{"formula": "CsRb5Au4I2", "sg": "C2", "xc": "HSE06 hybrid DFT", "theoretical band gap [eV]": 3.3}
{"formula": "K₃Bi₂InS₆", "sg": "C2/m, #12", "xc": "r2SCAN+rVV10", "nearest neighbours (In–S) [Å]": 2.68, "nearest neighbours (Bi–S) [Å]": 2.83, "nearest neighbours (K–S) [Å]": 3.12}
{"formula": "Ag₃MoBr₂Cl₆", "sg": "C2/m, #12", "xc": "r2SCAN+U+rVV10", "resistivity times mean free path along worst axis [×10⁻¹⁶ Ω m²]": 391, "spin polarisation of current [%]": 45}
{"formula": "(110)-oriented Th₃Tl₅ surface", "sg": "Cmcm, #63", "case": "top layer Tl, then Tl and, on the other side, top layer Tl, then 2 Th", "xc": "r2SCAN meta-GGA", "mean surface energy [J/m²]": 1.02, "mean tensile surface stress averaged over directions [N/m]": 0.5}
{"formula": "ZnMn₃Nb₂O₉", "sg": "P3c1, #158", "xc": "r2SCAN+U", "bulk modulus [GPa]": 152}
{"formula": "Pmmn Cu3Al(021) on P-3m1 MgI2(0001)", "xc": "r2SCAN+rVV10", "remark": "this method failed a lab check: work of separation", "work of separation [J/m²]": 0.276}
{"formula": "AgZn2GaS4", "sg": "I-42m", "xc": "HSE06 hybrid DFT", "theoretical least direct gap [eV]": 2.72, "theoretical band gap with spin-orbit coupling [eV]": 2.71}
{"formula": "film of NbGa₃ on 3C-SiC (100)", "xc": "r2SCAN with HSE06 band edges", "remark": "this method failed its lab check", "electron barrier [eV]": 0.43, "hole barrier [eV]": 1.79}
{"formula": "LiGaGe₂N₄", "sg": "I4̄, #82", "xc": "DD-RSH-CAM with spin-orbit coupling", "theoretical band gap [eV]": 4.4}
{"formula": "scheelite ZrGeO₄", "xc": "HSE06 hybrid DFT", "theoretical least direct gap [eV]": 5.93, "theoretical band gap with spin-orbit coupling [eV]": 5.77}
{"formula": "glassy WO₃-doped In₂O₃ (13.1 mol% WO₃)", "xc": "r2SCAN meta-GGA", "remark": "a learned potential made the glass", "static dielectric constant": 16.872}
{"formula": "Er₂SiO₄Se", "sg": "Pbcm, #57", "xc": "r2SCAN meta-GGA", "hydrostatic bulk modulus [GPa]": 124}
{"formula": "VMo2S4", "sg": "P-1", "case": "Cr substituting for V, 1 in 4", "xc": "HSE06 hybrid DFT", "net spin moment of the cell [μB]": 1, "largest spin moment on one atom [μB]": 3.501}
{"formula": "NaLaCoWO6", "sg": "P21", "xc": "r2SCAN+U and HSE06", "elastic constant (C44) [GPa]": 65.4, "elastic constant (C55) [GPa]": 63.0, "elastic constant (C66) [GPa]": 62.6, "elastic constant (C15) [GPa]": 4.2, "elastic constant (C25) [GPa]": -1.2, "elastic constant (C35) [GPa]": 5.1}
{"formula": "Ni₅RhZn₆", "sg": "Cmmm, #65", "xc": "r2SCAN meta-GGA", "bulk modulus [GPa]": 174}
{"formula": "CsHSi2O5", "sg": "Pnma", "xc": "r2SCAN meta-GGA", "gap slope with pressure [meV/GPa]": 117, "theoretical gap slope with log volume [eV]": -3.43, "theoretical least direct gap slope with log volume [eV]": -3.61, "hydrostatic bulk modulus [GPa]": 29.2}
{"formula": "SrRuGe₃", "sg": "I4mm, #107", "xc": "r2SCAN meta-GGA", "volume [Å³/atom]": 20}
{"formula": "C6H3ClN2O5", "sg": "P21", "xc": "HSE06 hybrid DFT", "theoretical least direct gap [eV]": 2.67, "theoretical band gap with spin-orbit coupling [eV]": 2.58}
{"formula": "cubic LaAlO₃ (110) grown on tetragonal HgCdTe₂ (112) [zincblende (110)]", "xc": "r2SCAN+rVV10", "work of separation [J/m²]": 0.371, "shortest distance across [Å]": 2.23, "interface dipole [eV]": -0.453}
{"formula": "α-Al₂O₃", "sg": "R3̄c, #167", "case": "carbon-lanthanum pair (C_Al–La_Al)", "xc": "PBE0", "remark": "C_Al–La_Al(-3) has rearranged away from the named sites; C_Al–La_Al(-4) has rearranged away from the named sites; the host may rearrange around C_Al–La_Al(-4); C_Al–La_Al(-4) may not be converged", "transition level above valence band (-3/-4) [eV]": 6.87}
{"formula": "SrP₄", "sg": "P2₁/c, #14", "xc": "PET-MAD-S 1.6 (machine-learned potential)", "lowest optical phonon at the zone centre (negative if imaginary) [cm⁻¹]": 58.30, "mean lattice thermal conductivity at 300 K [W/(m K)]": 3.249, "mean lattice thermal conductivity at 300 K with a single isotope of each element [W/(m K)]": 3.254}
{"formula": "hexagonal MgB₂ (101̄1) grown on tetragonal Ta₂Se (001)", "xc": "r2SCAN+rVV10", "work of separation [J/m²]": 0.69, "shortest distance across [Å]": 2.35, "contact potential [eV]": -0.18}
{"formula": "BaSn₂", "sg": "P3̄m1, #164", "xc": "GAM", "remark": "without LO-TO splitting", "highest zone-center phonon [cm-1]": 134}
{"formula": "MgPtSe2", "sg": "Immm", "xc": "r2SCAN+rVV10", "nearest neighbours (Pt–Se) [Å]": 2.51, "nearest neighbours (Mg–Se) [Å]": 2.69}
{"formula": "Zr4CoPt", "sg": "P4/mcc", "xc": "r2SCAN meta-GGA", "states at Fermi level with spin-orbit coupling [per eV per atom]": 1.02, "cohesive energy with spin-orbit coupling [eV/atom]": 5.85}
{"formula": "YBiO₂S", "sg": "P3m1, #156", "xc": "r2SCAN meta-GGA", "static dielectric constant": 28}
{"formula": "Sc₂Se₃", "sg": "P2₁/m, #11", "xc": "r2SCAN+rVV10", "electrons per atom (filled shells, Sc 3d)": 1.6, "electrons per atom (filled shells, Se 4p)": 4.7, "band centre from the valence band top (filled shells, Se 4p) [eV]": -2.22}
{"formula": "O-form P₂O₅", "case": "vacancy on the oxygen sublattice, 16b site (0.08, 0.31, 0.02)", "xc": "HSE06 hybrid DFT", "remark": "further charges may be stable", "transition level above valence band (+2/0) [eV]": 2.28, "transition level below conduction band (+2/0) [eV]": 5.34}
{"formula": "HfVSn₄", "sg": "I4/mcm, #140", "xc": "r2SCAN meta-GGA", "electrons per atom (filled shells, Hf 5d)": 3.1, "band centre from the Fermi level (filled shells, Hf 5d) [eV]": -2.26, "electrons per atom (filled shells, V 3d)": 4.0, "band centre from the Fermi level (filled shells, V 3d) [eV]": -1.39, "electrons per atom (filled shells, Sn 5s)": 1.5, "band centre from the Fermi level (filled shells, Sn 5s) [eV]": -7.19}
{"formula": "LaYPd₃", "sg": "Cmcm, #63", "xc": "r2SCAN meta-GGA", "states at the Fermi level [per eV per atom]": 0.56}
{"formula": "Mg₂Ag₃Zn", "sg": "Cmmm, #65", "xc": "r2SCAN meta-GGA", "colour CIELAB (L*)": 84, "colour CIELAB (a*)": 3, "colour CIELAB (b*)": -9, "colour CIELAB (C*)": 9}
{"formula": "C₁₁H₈Cl₂CuN₂O", "sg": "P1̄, #2", "xc": "r2SCAN+rVV10", "other spins edge below the valence band top [eV]": 0.09, "other spins edge above the conduction band bottom [eV]": 0.19}